Simulation summary

## CoRbAsO4 [#148]
r2SCAN+U results
valence-band separation Ev1 − Ev2 within the VBM spin channel: 0.00 eV

## CrCoO3 [#148]
r2SCAN+U results
valence-band separation Ev1 − Ev2 within the VBM spin channel: 0.27 eV

## Mo3TiSr4O12 [#10]
r2SCAN+U results
valence-band separation Ev1 − Ev2 within the VBM spin channel: 0.00 eV

## Ra2DyCu2CoO7 [Pmmm]
r2SCAN+U results
valence-band separation Ev1 − Ev2 within the VBM spin channel: 0.00 eV

## RuAgLiCl6 [#163]
r2SCAN meta-GGA results
valence-band separation Ev1 − Ev2 within the VBM spin channel: 0.39 eV

## MoV2BaO8 [#12]
r2SCAN+U results
valence-band separation Ev1 − Ev2 within the VBM spin channel: 0.05 eV

## Re2O4Cl5 [#2]
r2SCAN+rVV10 results
valence-band separation Ev1 − Ev2 within the VBM spin channel: 0.00 eV

## Ag2OF2 [#12]
r2SCAN meta-GGA results
valence-band separation Ev1 − Ev2 within the VBM spin channel: 0.00 eV

## MoCs2Br2Cl4 [#139]
r2SCAN+U+rVV10 results
valence-band separation Ev1 − Ev2 within the VBM spin channel: 0.00 eV

## MnHg3Te4 [#215]
r2SCAN+rVV10 results
valence-band separation Ev1 − Ev2 within the VBM spin channel: 0.00 eV

## RbAc2US6 [R3]
r2SCAN+rVV10 results
valence-band separation Ev1 − Ev2 within the VBM spin channel: 0.49 eV
energy separation between the spin-up and spin-down valence-band maxima: 0.51 eV

## ferric titanate [#36]
r2SCAN+U results
valence-band separation Ev1 − Ev2 within the VBM spin channel: 0.00 eV

## SrCu2(BO3)2 [I4/mcm]
r2SCAN meta-GGA results
valence-band separation Ev1 − Ev2 within the VBM spin channel: 0.13 eV

## BaSr2RhO5 [Immm]
r2SCAN meta-GGA results
valence-band separation Ev1 − Ev2 within the VBM spin channel: 0.04 eV

## MnAg2SiS4 [#121]
r2SCAN meta-GGA results
valence-band separation Ev1 − Ev2 within the VBM spin channel: 0.01 eV

## Fe2Rb3Se4 [#62]
r2SCAN+rVV10 results
valence-band separation Ev1 − Ev2 within the VBM spin channel: 0.00 eV

## MoVAlO6 [#102]
r2SCAN+U results
valence-band separation Ev1 − Ev2 within the VBM spin channel: 0.12 eV

## OsOF3 [#19]
r2SCAN meta-GGA results
valence-band separation Ev1 − Ev2 within the VBM spin channel: 0.00 eV

## RhCa2Na3O6 [#12]
r2SCAN meta-GGA results
valence-band separation Ev1 − Ev2 within the VBM spin channel: 0.30 eV

## Cu3LiK2F12 [#5]
r2SCAN meta-GGA results
valence-band separation Ev1 − Ev2 within the VBM spin channel: 0.01 eV

## Mn2Ac3NaO9 [#164]
r2SCAN+U results
valence-band separation Ev1 − Ev2 within the VBM spin channel: 0.00 eV

## CoZnSi2O6 [#61]
r2SCAN+U results
valence-band separation Ev1 − Ev2 within the VBM spin channel: 0.00 eV

## TaTiRa2O6 [#139]
r2SCAN+U results
valence-band separation Ev1 − Ev2 within the VBM spin channel: 2.12 eV

## UBa2K3Te6 [#12]
r2SCAN+rVV10 results
valence-band separation Ev1 − Ev2 within the VBM spin channel: 0.02 eV

## GaNi2SeS2 [#1]
r2SCAN meta-GGA results
valence-band separation Ev1 − Ev2 within the VBM spin channel: 0.15 eV

## CsGe2VBr8 [P-3]
r2SCAN+U+rVV10 results
valence-band separation Ev1 − Ev2 within the VBM spin channel: 0.00 eV

## VFrI3 [#194]
r2SCAN+U+rVV10 results
valence-band separation Ev1 − Ev2 within the VBM spin channel: 0.00 eV

## benavidesite (MnPb4Sb6S14)
r2SCAN meta-GGA results
valence-band separation Ev1 − Ev2 within the VBM spin channel: 0.00 eV

## WGd6O12 [#148]
r2SCAN meta-GGA results
valence-band separation Ev1 − Ev2 within the VBM spin channel: 0.00 eV

## MnLiFr2O4 [#36]
r2SCAN+U results
valence-band separation Ev1 − Ev2 within the VBM spin channel: 0.15 eV

## BiCuIO6 [C2/c]
r2SCAN meta-GGA results
valence-band separation Ev1 − Ev2 within the VBM spin channel: 0.35 eV

## SnMnF4 [#109]
r2SCAN+U results
valence-band separation Ev1 − Ev2 within the VBM spin channel: 0.30 eV